Calculated properties

r²SCAN gives B2 ScAl [Pm-3m] an E_hull of 7 meV per atom, a crystal binding energy relative to isolated atoms of 4.28 eV atom⁻¹, a density of states at the Fermi level of 0.36 per eV per atom, a Sommerfeld constant without mass enhancement of 1.70 mJ/(mol K²) and a crystal density of 3.12 g cm⁻³.